First-principles data

Within GGA-PBEsol, orthorhombic Al2Ga2P2AsSb (space group Pmm2) (remark: doubtful) is found to have a static relative permittivity of 13.4.
As measured, PbZr0.75Ti0.25O3 (alloy) has a static permittivity of 380 (ceramic, doped with 1 mol% Nb2O5). rhombohedral lead zirconium titanium oxide (Pb4Zr3TiO12) (space group R3m) was studied in HSE06 hybrid DFT, where its static relative permittivity equals 57.4.